[G₀W₀@r2SCAN, with spin-orbit coupling where it matters, at 300 K] Ga7AlSb4As4 in P-42m, start: r²SCAN, carriers: holes: valence-band density of states mass from G₀W₀ = 0.22 m_e
[G₀W₀@r2SCAN, with spin-orbit coupling where it matters, at 300 K] Zn2SnS4 in I-4, start: r²SCAN, carriers: holes: valence-band density of states mass from G₀W₀ = 1.31 m_e